ordered Sr0.875Ca0.125TiO3 (No. 221); r2SCAN shifted to the HSE06 gap; refractive index at long wavelengths: 2.23; electronic permittivity: 4.95; refractive index at 589 nm: 2.31; Abbe number: 18; onset of direct absorption at 1 per μm: 3.74 eV; theoretical onset above band gap: 0.39 eV
Sc2MgO(10-11) surface (No. 166); r2SCAN+rVV10; work function: 3.45 eV
ScPtNiGa (No. 186); SOGGA; density of states within about 0.2 eV of the Fermi level: 0.666 states/eV per atom
Na2Ga2GeS6 (No. 43); r2SCAN; shear modulus: 9.9 GPa; Young's modulus: 26.7 GPa; Poisson ratio: 0.35; density: 2.86 g/cm³; hydrostatic bulk modulus: 27.1 GPa; universal anisotropy index: 3.4; vs expt.: density = 2.918 g/cm³ (orthorhombic, calculated from X-ray cell)
Mg2HfO4 (C2/m); r2SCAN; cohesive energy with spin-orbit coupling: 6.21 eV/atom
Ta3B2 (No. 127); r2SCAN; phonon energy below which half of the resistivity at 77 K lies: 20 meV
BaCd2AgSi (No. 107); PET-OMAD-S (machine-learned potential); lowest optical phonon at the zone centre (negative if imaginary): 80.98 cm⁻¹
Sr2YNbO6 (P21/c); r2SCAN; electron Frohlich coupling: 2.79; electron polaron binding: 208 meV; mean longitudinal polar phonon: 72 meV
Pd3S (001) (Cmcm) grown on Sr3Ti2O7 (001) (I4/mmm); r2SCAN+rVV10; shortest distance across: 2.12 Å; interface dipole: 2.16 eV
CaV3O5 (No. 11); r2SCAN+U; electron mass (at 26° from c): 1.0 m_e; electron mass (along b): 6.3 m_e
FeCm3O6 (No. 36); r2SCAN+U; mean Bader basin volume (Fe): 10.2 Å³; mean Bader basin volume (Cm): 17.2 Å³; mean Bader basin volume (O): 14.0 Å³
Rh(001) on HfO2(101) (tetragonal zirconia structure); r2SCAN+rVV10 (remark: this method failed a lab check: a work of adhesion's change between two substrates); work of separation: 1.64 J/m²; work of adhesion (at most twice the metal's surface energy): 1.64 J/m²; contact angle: 118 degrees
K2TlCl3 (No. 71), (100) biaxial strain, ε∥ = +1.5%, ε⊥ = 0; HSE06 (remark: without LO-TO splitting); highest zone-center phonon frequency: 129 cm-1
Nb5Sn (No. 65); PBEsol (remark: without LO-TO splitting); highest zone-center phonon frequency: 251 cm-1
YSeF (P21/m), self-trapped electron; r2SCAN (remark: no self-trapped carrier was found); trapping energy: 0.00 eV
CoGe (cobalt monogermanide) (No. 62); r2SCAN+rVV10+SOC; density of states within about 0.2 eV of the Fermi level: 0.750 states/eV per atom